{"compound": "C₁₁H₁₈CdO₁₀", "space_group": "P1̄, triclinic", "system": "(100) surface plane, terminated by O (out of H₂O) over H (out of CH₂), H (out of HO), CO₂ (out of CHO₂), H (out of CHO₂), O (out of HO), CH (out of CH₂), 2 H (out of H₂O) and 2 C, from the bulk band edges", "method": "HSE06", "E_vac − E_VBM [eV]": 6.5}